First-principles data

Calculations on Pt1 Si2 Y1 [Immm] with DFT-r2SCAN (remark: metallic, and in good metals electrons carry most of the heat) yield a Pugh's ductility index (B/G) of 1.80, a compressional wave velocity of 5.55 km/s, a v<sub>t</sub> of 3.14 km/s, a Debye-averaged speed of sound of 3.49 km/s, a T<sub>D</sub> of 397 K and a glass limit of κ<sub>lat</sub> of 0.96 W/(m·K).
Calculations on ScCl3·6H2O [P21/c] with r2SCAN+rVV10 yield a Pugh's ductility index (B/G) of 2.31, a compressional wave velocity of 4.10 km/s, a v<sub>t</sub> of 2.15 km/s, a Debye-averaged speed of sound of 2.40 km/s, a T<sub>D</sub> of 322 K and a glass limit of κ<sub>lat</sub> of 0.95 W/(m·K).